Simulation summary

Calculations on Sb3O7F in Cmmm with r²SCAN yield a B of 208 GPa.

With r²SCAN, we obtain for Y₃NiSi₃ in C2/m a B of 98.7 GPa.

With r²SCAN, we obtain for YBiO₂S in P2₁/m a B of 86.1 GPa.

With r²SCAN, we obtain for Zr₄NbRu₅ in P4/mmm a B of 200 GPa.